Simulation summary

DFT (PBE) run on tavorite-type iron(III) sulfate fluoride [C2/c] finished: ρ_calc = 3.22 g/cc, energy of cohesion = 4.53 eV atom⁻¹
r2SCAN meta-GGA run on uranium ruthenium boride (URuB4) [Cmmm] finished: ρ_calc = 10.37 g/cc, decomposition energy (negative if stable) = -49 meV per atom, energy of cohesion = 6.67 eV atom⁻¹, Fermi-level density of states = 0.51 per eV per atom
DFT (PBEsol) run on CdZnSSe [P3m1] finished: bulk modulus B = 63 GPa
r2SCAN meta-GGA run on K2O10S3 [C2] finished: formation energy = -1.63 eV atom⁻¹
r2SCAN meta-GGA run on Ca2Rh2Zn [C2/c] finished: width of the hyperbolic energy window = 0.00 eV, metric chroma (C*) = 1, color coordinate L* = 76, CIELAB red–green component = 0.00, b* component in CIE L*a*b* color space = 1, lowest plasma energy Ep over electric-field directions = 2.42 eV
r²SCAN+rVV10 run on molybdenum(IV) chloride [C2/m] finished: formation energy = -1.16 eV atom⁻¹ [expt.: formation enthalpy -504.2 kJ/mol (monoclinic, 298 K)]
DFT (PBEsol) run on B2 MgY [Pm-3m], +1.6% strain applied along the [110] axis finished: density of states N(E) averaged over approximately EF ± 0.2 eV = 1.242 states/eV per atom, ⟨vF⟩ = 2.873 10⁵ m/s, direction-averaged ωp = 3.775 eV, direction-averaged ρλ = 11.47 10⁻¹⁶ Ω m², E(ε) − E(0) = 1.310 meV per atom, uniaxial normal stress (compression negative) = 0.942 GPa
r²SCAN+rVV10 run on B2NbO6Rb [Pmn21] finished: ρ_calc = 3.57 g/cc, energy of cohesion = 6.46 eV atom⁻¹